Simulation summary

## Fr2SrCdAt6 (P21/c)
HSE06 results
calculated minimum vertical gap between the valence and conduction bands: 2.59 eV

## NaLiSnF6 (P-31c)
r2SCAN results
m_e*: 0.76 m0

## orthorhombic SnSi2O6 (No. 46)
GW (G0W0@r2SCAN) results
calculated E_gap: 6.38 eV

## weberite-type Y3TaO7 (No. 20)
r2SCAN results
shear modulus: 87.1 GPa
elastic modulus (E): 218 GPa
Poisson's ratio: 0.25
density: 6.35 g/cm3
bulk modulus: 141 GPa
A_U: 0.36

## orthorhombic CsBePO4 (No. 62), conduction electrons
r2SCAN+SOC results
maximum PF/τ at room temperature: 2.9 ×10¹⁰ W/(m K² s)
maximum PF/τ at 600 K: 7.9 ×10¹⁰ W/(m K² s)
maximum PF/τ at 900 K: 14 ×10¹⁰ W/(m K² s)

## triclinic Pb7S4Se3 (No. 1)
B3LYP results
calculated largest E_g near the Fermi energy: 1.219 eV
calculated HOMO-LUMO gap: 1.219 eV

## antiperovskite Sr3SbN, mobile holes (h⁺)
r2SCAN+SOC results
remark: The undoped crystal's own electrons and holes change the coefficient by 10 μV/K or more up to 10¹⁸ per cm³ at 600 K and up to 10¹⁹ at 900 K, and the second set's often at heavier doping and lower temperature too. Those values, of which some even have their sign reversed, hang on the gap, and on giving electrons and holes the same relaxation time. r2SCAN usually makes a gap too narrow. HSE06 gives these bands a gap of 0.86 eV
maximum power factor divided by relaxation time at room temperature with a Seebeck coefficient magnitude of at least 100 μV/K: 5.2 ×10¹⁰ W/(m K² s)
maximum power factor divided by relaxation time at 600 K with a Seebeck coefficient magnitude of at least 100 μV/K: 19 ×10¹⁰ W/(m K² s)

## silver(001)/Ti-terminated Ti2AlC(0001) (211 MAX structure)
r2SCAN+rVV10 results
ideal work of separation (W_sep): 3.10 J/m²
work of adhesion (lesser of the work of separation and twice the metal surface energy): 2.59 J/m²
Young contact angle θ_Y: 0 °
interlayer distance at the interface: 2.30 Å